r2SCAN+U+rVV10 predicts that InTiVBr6 [C2] has a site moments (Ti) of 0.93 μB and a site moments (V) of 2.57 μB. DFT-PBEsol gives the SrGaAlSe4(100) surface [P4/nbm] (7.7 Å slab) a surface energy of 0.25 J/m². DFT (r2SCAN) predicts that HfSiS [P4/nmm] has a colour CIELAB (L*) of 71, a colour CIELAB (a*) of -1, a colour CIELAB (b*) of 2 and a colour CIELAB (C*) of 2. hybrid DFT (HSE06) predicts that hole carriers in HoCuPb [P6_3mc] has a Seebeck coefficient at 900 K (doping 1e+18 per cm³) of -26 μV/K, a Seebeck coefficient at 900 K (doping 1e+19 per cm³) of -26 μV/K, a Seebeck coefficient at 900 K (doping 1e+20 per cm³) of -25 μV/K and a Seebeck coefficient at 900 K (doping 1e+21 per cm³) of 5 μV/K. r2SCAN+U gives Ba2CrSnO6 [I4/mmm] an energy above hull of 78 meV/atom, a density of 6.87 g/cm³ and a formation energy with spin-orbit coupling of -2.526 eV/atom. DFT (r2SCAN) predicts that Fe2NiB2 [P4/mbm] has a resistivity times mean free path along worst axis of 13.9 ×10⁻¹⁶ Ω m² and a spin polarisation of current of 56 %. hybrid DFT (HSE06) predicts that MoSn2S2Se4 [C2/m] has a theoretical band gap of 0.00 eV. DFT-PBEsol gives a neutral Se_Zr center in Zr3TiIn3Se8 [R-3m] (simulation box of 30 atoms) a mean outward shift of the defect site's first shell of neighbours of 0.077 Å and a largest shift of a host atom of 0.842 Å. r2SCAN+rVV10 gives Ca2ScHfBi4 [P2/m] a permittivity at 633 nm (ε1) of 1.8 and a permittivity at 633 nm (ε2) of 10. r2SCAN+rVV10 gives Nb2Co3Ge [P6_3/mmc] a bulk modulus of 203 GPa. HISS gives BaLaFeO4 [I4mm] a net moment of 0.71 μB per atom. hybrid DFT (HSE06) predicts that the v_B–S_N complex in cubic BN has a binding energy (positive if they attract) (Fermi level at the valence band's top) of 2.18 eV and a binding energy (positive if they attract) (Fermi level at mid-gap) of 4.22 eV.